{"formula": "SrLa₂SnO₆", "sg": "R-3, no. 148", "xc": "SevenNet-l3i5 (machine-learned potential)", "formation energy per atom [eV atom⁻¹]": -2.77}
{"formula": "Na₂Ga₄O₇", "sg": "P-31m, no. 162", "case": "(11-20) facet", "xc": "r²SCAN+rVV10", "γ_surf [J m-2]": 1.27}
{"formula": "MgGa₆Sn₂", "sg": "C2/m, no. 12", "xc": "r2SCAN", "real dielectric function ε1(633 nm)": -43, "absorptive part ε2 of the complex permittivity for 633 nm light": 25}
{"formula": "GeSb₄STe₆", "sg": "P-3m1, no. 164", "xc": "rVV10", "minimum optical phonon frequency ω_min at the Γ point (imaginary modes negative) [1/cm]": 14.70}
{"formula": "GaPSe₄", "sg": "P-42c, no. 112", "case": "pressure: 1 GPa", "xc": "HSE06+D3", "remark": "without LO-TO splitting", "maximum zone-center phonon frequency (no LO-TO splitting) [1/cm]": 469}
{"formula": "Mn₃Zn₂₂", "sg": "C2/m, no. 12", "xc": "r2SCAN", "resistivity × MFP, worst axis [×10⁻¹⁶ Ω m²]": 33.8, "current spin polarisation P [%]": 15}
{"formula": "Rb₃Bi₂UTe₆", "sg": "C2/m, no. 12", "xc": "r²SCAN+rVV10", "electron effective mass mn* (density of states) [mₑ]": 1.1, "effective density of states for electrons at T = 300 K [per cm³]": 2.9e+19, "spacing of the two lowest conduction bands in the spin channel of the CBM [eV]": 0.17, "hole effective mass [mₑ]": 38, "valence-band density-of-states effective mass [mₑ]": 14, "NV (300 K) [per cm³]": 1.3e+21}
{"formula": "4H-silicon carbide", "case": "point defect Ptᵢ", "xc": "r²SCAN with HSE06 band edges", "remark": "further charges may be stable", "unpaired electron count at charge +2": 0.00, "unpaired electron count at charge +1": 1, "unpaired electron count at charge 0": 0.00}
{"formula": "CdNiRhF6", "sg": "P-31c", "xc": "HSE06", "calculated energy gap [eV]": 2.72}
{"formula": "a-SiKPNaOx (Si:K:P:Na = 50:30:15:5)", "xc": "r²SCAN+rVV10", "remark": "a learned potential made the glass", "electronic dielectric constant": 2.16, "static dielectric constant": 5.69}
{"formula": "Ca₂PtZn", "sg": "P2₁/m, no. 11", "xc": "r2SCAN", "number of electrons in occupied 5d states per Pt atom": 9.5, "occupied Pt 5d band center relative to the Fermi level [eV]": -3.16, "number of electrons in occupied 3d states per Zn atom": 10, "occupied Zn 3d band center relative to the Fermi level [eV]": -7.55}
{"formula": "a-AlN (atomic ratio Al:N = 50:50)", "case": "point defect Agᵢ, site-to-site average", "xc": "HSE06", "remark": "this method failed its lab check in oxides; a learned potential made the glass; often metastable", "(+2/+1) double donor level above the valence band [eV]": 0.14, "(+2/+1) double donor level below the conduction band [eV]": 3.38}
{"formula": "SrGeSe₃", "sg": "P2₁/c, no. 14", "xc": "HSE06", "calculated energy gap [eV]": 1.29}
{"formula": "orthorhombic Y2TiO5", "sg": "Pnma", "case": "O vacancy, site 4c at 0.27 0.25 0.38", "xc": "DD-RSH-CAM", "remark": "further charges may be stable", "(+2/+1) double donor level above the valence band [eV]": 4.66, "(+2/+1) double donor level below the conduction band [eV]": 2.25, "(+1/0) donor level above the valence band [eV]": 4.85, "(+1/0) donor level below the conduction band [eV]": 2.06}
{"formula": "CaPtZnGe₂", "sg": "I-4m2, no. 119", "xc": "r2SCAN", "D(EF) [per eV per atom]": 0.31}
{"formula": "Ta₂Rh₃Zn", "sg": "P-3m1, no. 164", "xc": "r2SCAN", "volume-normalized absorption cross section of a small nanosphere in water (400–700 nm) [μm²/μm³]": 11, "volume-normalized absorption cross section of a small nanosphere in water (700–1350 nm) [μm²/μm³]": 5.0}
{"formula": "Sr3LaBi3", "sg": "Cc", "xc": "AMSET without the carriers' screening of phonons (r²SCAN's bands fitted to HSE06's, with spin-orbit coupling)", "polar optical phonon (POP) fraction of intrinsic electron scattering at 600 K [%]": 94, "ratio of the maximum n-type power factor along the best axis to the worst-axis power factor at the same carrier concentration (AMSET, 600 K)": 1.4, "peak n-type thermoelectric power factor S²σ at 600 K along the most favorable axis, from AMSET [μW/(cm K²)]": 10.2, "electron conductivity σn at 600 K (10¹⁹ electrons/cm³, AMSET) [S/cm]": 7, "electron mobility at n = 10¹⁹ cm⁻³ and 600 K (AMSET) [cm² V⁻¹ s⁻¹]": 4}
{"formula": "KCeAlS₄", "sg": "P2₁/m, no. 11", "xc": "r²SCAN+rVV10", "calculated energy gap [eV]": 0.54}
{"formula": "NiTi₂O₂(PO₄)₂", "sg": "P2₁/c, no. 14", "xc": "r²SCAN+U and HSE06", "highest infrared-active longitudinal optical mode frequency [1/cm]": 1232}
{"formula": "TiAg₂Cu₃Al₄", "sg": "Cm, no. 8", "case": "(010) facet, film 6.2 angstroms in thickness", "xc": "PBEsol", "calculated energy gap [eV]": 0.00}
{"formula": "Na₂MnCl₄", "sg": "Pbam, no. 55", "xc": "r²SCAN+U", "formation energy per atom [eV atom⁻¹]": -1.89}
{"formula": "Ni3PdSi4", "sg": "P21/m", "xc": "r²SCAN, from the Fermi surface", "mean plasma energy ħω_p [eV]": 4.99}
{"formula": "Bi₃AsSe₃", "sg": "P2₁/m, no. 11", "case": "(010) facet, film 4.2 angstroms in thickness", "xc": "r2SCAN", "γ_surf [J m-2]": 0.23}
{"formula": "TiFeNiIr", "sg": "Pmmm, no. 47", "xc": "r2SCAN", "net magnetic moment μ [Bohr magnetons per atom]": 0.67}
{"formula": "dihafnium nitride", "sg": "P-3m1, no. 164", "xc": "r2SCAN", "minimum optical phonon frequency ω_min at the Γ point (imaginary modes negative) [1/cm]": 113.5}
{"formula": "amorphous In80Sn20 oxide", "xc": "r²SCAN+rVV10", "remark": "a learned potential made the glass", "electronic dielectric constant": 4.49, "static dielectric constant": 16.4}
{"formula": "BaNi₂Sn₂", "sg": "C2/m, no. 12", "xc": "r2SCAN", "mean Bader effective charge QB of Ba [e]": 1.27, "mean Bader effective charge QB of Ni [e]": -0.46, "mean Bader effective charge QB of Sn [e]": -0.18}
{"formula": "Hf₆Zn₆N", "sg": "Fd-3m, no. 227", "xc": "r2SCAN", "bulk modulus K [GPa]": 124}
{"formula": "Th₆OsCl₁₅", "sg": "Im-3m, no. 229", "xc": "r²SCAN+rVV10", "atomic volume [A^3/atom]": 31.9}
{"formula": "Li8ZrW6N12", "sg": "C2/m", "xc": "r2SCAN", "theoretical density [g/cm^3]": 9.48, "energy above the convex hull of competing phases [meV per atom]": -37, "atomization energy per atom [eV atom⁻¹]": 5.53}
{"formula": "Sc₈RuIr₂", "sg": "C2/m, no. 12", "xc": "r2SCAN", "electronic density of states N(EF) with SO coupling [per eV per atom]": 1.00, "cohesion energy calculated with SO coupling [eV atom⁻¹]": 5.24}
{"formula": "HfZrGe₂", "sg": "R-3m, no. 166", "xc": "r2SCAN", "average volume of hafnium atoms by Bader partitioning [Å³]": 14.8, "average volume of zirconium atoms by Bader partitioning [Å³]": 14.9, "average volume of germanium atoms by Bader partitioning [Å³]": 25.5}